{"formula": "BaCaCuSi3", "sg": "Fmmm", "xc": "r²SCAN", "E above hull [meV/atom]": 28, "E_coh [eV/atom]": 4.18, "density of states at the Fermi energy [per eV per atom]": 0.16, "band-structure Sommerfeld coefficient γ_band [mJ/(mol K²)]": 2.22, "mass density [g/cm^3]": 3.92}
{"formula": "L12 CrPt3", "sg": "Pm-3m", "xc": "r²SCAN", "vibrational entropy at 50 K [J/(mol K)]": 17.2, "vibrational entropy at 100 K [J/(mol K)]": 54.4, "vibrational entropy at 200 K [J/(mol K)]": 111.6, "vibrational entropy at 298 K [J/(mol K)]": 148.8, "vibrational entropy at 600 K [J/(mol K)]": 217.2, "vibrational entropy at 1000 K [J/(mol K)]": 267.6}
{"formula": "Nb3N", "sg": "P-6m2", "xc": "PBEsol+DMFT", "γel [mJ/(mol K²)]": 7.888}
{"formula": "Cd2OSe", "sg": "Cmc21", "xc": "r²SCAN", "E above hull [meV/atom]": 109, "E_coh [eV/atom]": 2.78, "density of states at the Fermi energy [per eV per atom]": 0.007, "band-structure Sommerfeld coefficient γ_band [mJ/(mol K²)]": 0.068, "mass density [g/cm^3]": 6.53}
{"formula": "MnAl2", "sg": "Fd-3m", "xc": "r²SCAN", "E above hull [meV/atom]": 73, "E_coh [eV/atom]": 3.66, "density of states at the Fermi energy [per eV per atom]": 0.43, "band-structure Sommerfeld coefficient γ_band [mJ/(mol K²)]": 3.03, "mass density [g/cm^3]": 4.09}
{"formula": "Sr2MgRh4Ga3", "sg": "P-4m2", "xc": "r²SCAN", "E above hull [meV/atom]": 50, "E_coh [eV/atom]": 4.22, "density of states at the Fermi energy [per eV per atom]": 0.34, "band-structure Sommerfeld coefficient γ_band [mJ/(mol K²)]": 7.9, "mass density [g/cm^3]": 7.07}
{"formula": "Ag3TaTe4", "sg": "P-43m", "xc": "r2SCAN+rVV10", "vibrational entropy at 50 K [J/(mol K)]": 77.6, "vibrational entropy at 100 K [J/(mol K)]": 166.4, "vibrational entropy at 200 K [J/(mol K)]": 287.2, "vibrational entropy at 298 K [J/(mol K)]": 363.2, "vibrational entropy at 600 K [J/(mol K)]": 500.8, "vibrational entropy at 1000 K [J/(mol K)]": 601.6}
{"formula": "V12Al3C8", "sg": "P63/mcm", "xc": "r²SCAN", "E above hull [meV/atom]": 0.0, "E_coh [eV/atom]": 6.19, "density of states at the Fermi energy [per eV per atom]": 0.45, "band-structure Sommerfeld coefficient γ_band [mJ/(mol K²)]": 24.6, "mass density [g/cm^3]": 5.28}
{"formula": "amorphous B49N27Si18C6 at 2.467 g/cm³", "xc": "r2SCAN+rVV10", "remark": "a learned potential made the glass", "vibrational entropy S_vib at room temperature [k_B per atom]": 1.093, "energy of zero-point motion [meV/atom]": 119}
{"formula": "In3GaPAs3", "sg": "R3m", "xc": "GGA-PBEsol", "lowest optical phonon frequency at Γ (imaginary shown as negative) [cm⁻¹]": 37.28, "mean linear expansion coefficient α at room temperature [10⁻⁶/K]": 5.390, "average Grüneisen parameter at room temperature": 0.649, "isobaric heat capacity Cp at room temperature [J/(mol K)]": 188.24, "entropy at 298.15 K [J/(mol K)]": 289.76}
{"formula": "AgCdMnCl6", "sg": "P-31c", "xc": "r2SCAN+U", "E above hull [meV/atom]": 26, "density of states at the Fermi energy [per eV per atom]": 0.25, "band-structure Sommerfeld coefficient γ_band [mJ/(mol K²)]": 5.31, "mass density [g/cm^3]": 3.86}
{"formula": "ThSi2-type YSi2", "sg": "I41/amd", "xc": "PBEsol, harmonic, at constant volume", "PBEsol harmonic phonon heat capacity CV at 298 K [J/(mol K)]": 66.9}
{"formula": "Ba2Au4Ga3Sn", "sg": "P-4m2", "xc": "r²SCAN", "E above hull [meV/atom]": 3, "E_coh [eV/atom]": 3.58, "density of states at the Fermi energy [per eV per atom]": 0.56, "band-structure Sommerfeld coefficient γ_band [mJ/(mol K²)]": 13.3, "mass density [g/cm^3]": 9.75, "SOC-corrected formation energy [eV/atom]": -0.639}
{"formula": "half-Heusler TiIrAs", "xc": "PET-OMAD-S (machine-learned potential)", "lowest optical phonon frequency at Γ (imaginary shown as negative) [cm⁻¹]": 189.5, "mean linear expansion coefficient α at room temperature [10⁻⁶/K]": 9.438, "average Grüneisen parameter at room temperature": 2.109, "isobaric heat capacity Cp at room temperature [J/(mol K)]": 70.56, "entropy at 298.15 K [J/(mol K)]": 92.16}
{"formula": "T2-Ta5SiB2", "xc": "PET-MAD, by thermodynamic integration", "melting temperature from a universal interatomic potential [K]": 2834, "heat of fusion by a universal potential [kJ/mol]": 414.4, "volume change on melting (universal potential) [%]": 7.0}
{"formula": "CaY2Te4", "sg": "Imma", "xc": "r2SCAN+rVV10", "vibrational entropy at 50 K [J/(mol K)]": 46.2, "vibrational entropy at 100 K [J/(mol K)]": 122.5, "vibrational entropy at 200 K [J/(mol K)]": 228.2, "vibrational entropy at 298 K [J/(mol K)]": 294.7, "vibrational entropy at 600 K [J/(mol K)]": 415.1, "vibrational entropy at 1000 K [J/(mol K)]": 504.0}
{"formula": "AgCo4NiGa2", "sg": "R-3m", "xc": "PBEsol+DMFT", "γel [mJ/(mol K²)]": 111.04}
{"formula": "LaCoAs2", "sg": "P4/nmm", "xc": "r²SCAN", "E above hull [meV/atom]": 111, "E_coh [eV/atom]": 4.51, "density of states at the Fermi energy [per eV per atom]": 0.52, "band-structure Sommerfeld coefficient γ_band [mJ/(mol K²)]": 4.92, "mass density [g/cm^3]": 7.12}
{"formula": "9R-BaMnO3", "xc": "r2SCAN+U", "vibrational entropy at 50 K [J/(mol K)]": 8.0, "vibrational entropy at 100 K [J/(mol K)]": 27.5, "vibrational entropy at 200 K [J/(mol K)]": 68.5, "vibrational entropy at 298 K [J/(mol K)]": 103.5, "vibrational entropy at 600 K [J/(mol K)]": 179.5, "vibrational entropy at 1000 K [J/(mol K)]": 240.5}
{"formula": "Y2Pt4Zn3", "sg": "Cmce", "xc": "r²SCAN", "E above hull [meV/atom]": 0.0, "E_coh [eV/atom]": 4.91, "density of states at the Fermi energy [per eV per atom]": 0.33, "band-structure Sommerfeld coefficient γ_band [mJ/(mol K²)]": 6.93, "mass density [g/cm^3]": 12.14, "SOC-corrected formation energy [eV/atom]": -0.949}
{"formula": "Hg3UBr6", "sg": "Pnnm", "xc": "r2SCAN+rVV10", "E above hull [meV/atom]": 68, "E_coh [eV/atom]": 2.65, "density of states at the Fermi energy [per eV per atom]": 0.10, "band-structure Sommerfeld coefficient γ_band [mJ/(mol K²)]": 2.4, "mass density [g/cm^3]": 6.21, "SOC-corrected formation energy [eV/atom]": -0.939}
{"formula": "TiCoGa", "sg": "R3m", "xc": "r²SCAN", "E above hull [meV/atom]": 91, "E_coh [eV/atom]": 4.51, "density of states at the Fermi energy [per eV per atom]": 0.36, "band-structure Sommerfeld coefficient γ_band [mJ/(mol K²)]": 2.58, "mass density [g/cm^3]": 6.94}
{"formula": "NdRu2B2", "sg": "Fddd", "xc": "r²SCAN", "E above hull [meV/atom]": 0.0, "density of states at the Fermi energy [per eV per atom]": 0.39, "band-structure Sommerfeld coefficient γ_band [mJ/(mol K²)]": 4.55, "mass density [g/cm^3]": 8.26}
{"formula": "SrAu4As2", "sg": "P42/mnm", "xc": "r²SCAN", "E above hull [meV/atom]": 106, "E_coh [eV/atom]": 3.39, "density of states at the Fermi energy [per eV per atom]": 0.28, "band-structure Sommerfeld coefficient γ_band [mJ/(mol K²)]": 4.62, "mass density [g/cm^3]": 11.72, "SOC-corrected formation energy [eV/atom]": -0.354}